DFT results

At the r²SCAN level, a dilute Mg impurity in ordered Hf₀.₂₅Zr₀.₇₅C in Pm3̄m shows a solution energy of Mg relative to its pure element of 2.53 eV, a ΔH_sol(Mg) at saturation of 2.53 eV and a Mg impurity relaxation volume Ω_rel of 0.4 Å³.